LDA gives CdPb3Se3Te (R3m, #160) a conduction-band effective mass of 0.24 mₑ.

r²SCAN+U gives K2CuHgF6 (I4/m) an average Bader charge of K of 0.90 e, an average Bader charge of Cu of 1.43 e, an average Bader charge of Hg of 1.30 e and an average Bader charge of F of -0.76 e.

r²SCAN predicts that ZrCoAs (F-43m) (+2.4% biaxial strain in the (001) plane) has a lowest optical phonon frequency at Γ (imaginary shown as negative) of 193.5 cm-1, a mean κ_lat (T = 300 K) of 17.69 W/(m K), an in-plane (⊥ c) lattice thermal conductivity at room temperature of 16.66 W/(m K), a c-axis lattice thermal conductivity at room temperature of 19.73 W/(m K) and a mean phonon thermal conductivity κph at room temperature, excluding phonon-isotope scattering of 18.29 W/(m K).

r²SCAN predicts that Mg3Zn3Mn2Mo7ON14 (P3m1) has a magnetic energy difference ΔE = E_other − EFM (lowest-energy other order) of -170 meV per magnetic atom.

SevenNet-l3i5 (machine-learned potential) predicts that SrCu2O2 (I41/amd, #141) has an average volume per atom of 15 Å³ per atom.

r²SCAN predicts that Ga2AsP(110) contacted by Ti3SiC2 has an interface energy per unit area of -0.76 J m-2.

r²SCAN + SOC gives HgZn3S4 (Pmn21, #31) a thermopower S (undoped, T = 900 K) of -687 μV K⁻¹.

r²SCAN predicts that BaGeTeO6 (P-6c2) has a highest linear electro-optical (Pockels) coefficient of 0.84 pm/V, a (n³r)_max of 5.26 pm/V and a highest n³r normalized by the relative permittivity in the field direction of 0.54 pm/V.

SevenNet-l3i5 (machine-learned potential) gives Ag2ZnGeS2Se2 (Fmm2, #42) (remark: without LO-TO splitting) a maximum zone-center phonon frequency (no LO-TO splitting) of 310 cm-1.

r²SCAN predicts that Mg2Ag2In (010) (C2/c, #15) (terminated by Mg2Ag2 over In) has a directionally averaged tensile surface stress of 0.8 N/m.

r²SCAN + SOC predicts that Hf3Fe2Au (P4/mmm) has a Fe orbital moment for magnetization along the c axis of 0.040 μB.

r²SCAN+rVV10 predicts that LiUI6 (C2, #5) has a ΔE to next VB (same spin) of 0.10 eV.

LDA gives W2RuPt (P4/mmm, #123) (remark: doubtful) a D(E) averaged from about 0.2 eV below to about 0.2 eV above EF of 0.471 states/eV per atom.

r²SCAN predicts that RbGd(SeO4)2 (C2/m, #12) has a me* along b of 0.61 mₑ, an electron effective mass along a direction 9° from [100] of 0.74 mₑ and an electron effective mass me* at 9° from the (001) normal of 0.88 mₑ.

r²SCAN gives Sr2Mg3Al (R-3m, #166) a formation energy of -0.1 eV/atom.

r²SCAN gives Li2AgIn (F-43m, #216) an electron–phonon coupling constant λ of 0.41, a percentage of the electron-phonon coupling constant λ from the three lowest branches of 50 %, a critical temperature for superconductivity of 0.23 K, a superconducting critical temperature Tc (anisotropic calculation) of 0.23 K, a McMillan superconducting critical temperature of 0.29 K and a Tc^AD of 0.30 K.

r²SCAN predicts that La2MgCo5B2 (P4/mbm, #127) has a shortest Co–B distance of 2.09 Å, a shortest La–B distance of 2.78 Å and a shortest Mg–Co distance of 2.88 Å.

r²SCAN+rVV10 gives BiCu2AlSe4 (I-42m, #121) a formation energy relative to the convex hull of 87 meV/atom, a cohesion energy of 3.62 eV/atom, a calculated density of 5.84 g/cm3 and a formation energy per atom including spin-orbit coupling of -0.423 eV/atom.

r²SCAN shifted to the HSE06 gap gives RbNaCd3O4 (Cm, #8) a static refractive index n(0) of 2.01, a clamped-ion dielectric permittivity ε(∞) of 4.05, a refractive index at 589 nm of 2.31, an optical anisotropy Δn in the long-wavelength limit of 0.093, a birefringence Δn at 589 nm of 0.151 and a direct optical absorption onset E_onset at 1 μm⁻¹ of 1.81 eV.

r²SCAN+rVV10 with HSE06 band edges predicts that the point defect Mg_Cu in SrCuSb (P63/mmc, #194) (in the growth that favours it most) has a charge-state +1 formation energy (EF at the VB maximum) of 1.07 eV and a charge-state 0 formation energy (EF at the VB maximum) of 1.44 eV.

LDA predicts that CoPt2Pd2 (I4/mmm, #139) has a net magnetic moment μ of 0.6 μB per atom.

r²SCAN + SOC predicts that SrMg2(PO4)2 (P-3, #147) has an electronic band gap at the r2SCAN+SOC level of 5.54 eV.

r²SCAN+rVV10 with HSE06 band edges predicts that the point defect Gd_Pd in PdGeSeS2 (C2/m, #12) has a zero-phonon energy for hole capture at a centre of charge 0 of 1.64 eV, a dFC (hole capture, initial charge state 0) of 0.42 eV, an emission peak energy for radiative hole capture in charge state 0 of 1.22 eV and an emission bandwidth at room temperature for hole capture by a center of charge 0 of 0.35 eV.

r²SCAN predicts that MnNi3 (Pmmn, #59) has a Mn-3d N(EF) per eV per Mn atom of 0.38 and a Ni-3d N(EF) per eV per Ni atom of 0.69.

r²SCAN gives CdBeSSe (P-4m2, #115) a lowest optical phonon frequency at Γ (imaginary shown as negative) of 47.40 cm-1, an ε∞ (isotropic average) of 5.752, a directionally averaged long-wavelength refractive index of 2.398 and a birefringence (ne − no) of 0.075.

r²SCAN+rVV10 predicts that CaPt4Bi12 (Im-3) has a Ca-3d N(EF) per eV per Ca atom of 0.33, a Pt-5d N(EF) per eV per Pt atom of 0.36, a Bi-6s N(EF) per eV per Bi atom of 0.074 and a Bi-6p N(EF) per eV per Bi atom of 0.46.

PBEsol+SOC predicts that WPdSi2 (P4/mmm, #123) has a theoretical energy band gap of 0.0 eV.

HSE06 gives In3PTe2 (I4/mmm, #139) an average volume per atom of 27 Å³ per atom.

r²SCAN+rVV10 predicts that LaYGeSe (R3m, #160) has an electron occupation of the 4p subshell per germanium atom of 3.2, an occupied Ge 4p band center relative to the Fermi level of -1.04 eV, an electron occupation of the 4p subshell per selenium atom of 4.6 and an occupied Se 4p band center relative to the Fermi level of -3.72 eV.

r²SCAN predicts that ScTa(PO4)2(SO4) (Cc, #9) has a formation energy relative to the convex hull of 17 meV/atom, a cohesion energy of 5.86 eV/atom, a calculated density of 3.43 g/cm3 and a formation energy per atom including spin-orbit coupling of -2.573 eV/atom.

r²SCAN+rVV10 gives Cs2SnI3Cl (Immm, #71) a shortest Sn–Cl distance of 2.76 Å, a shortest Sn–I distance of 3.05 Å and a shortest Cs–I distance of 3.79 Å.

r²SCAN+rVV10 predicts that Nb(AsF6)F4 (P-1, #2) has a stiffness coefficient c24 of -0.2 GPa, a stiffness coefficient c25 of 0.8 GPa, a stiffness coefficient c26 of 0.8 GPa, a stiffness coefficient c34 of 0.9 GPa, a stiffness coefficient c35 of -0.4 GPa and a stiffness coefficient c36 of -0.5 GPa.